Compound & Space group & Theory & Surface EA (semi-local DFT) [eV] & Surface semi-local DFT ionization potential (IP) [eV] \\
\hline
magnesium gallium selenide (0001) surface & R-3m & r2SCAN+rVV10 & 4.41 & 5.30 \\